[DFT (PBE)] magnesium oxide (MgO): total magnetic moment = 0.00 μB/formula unit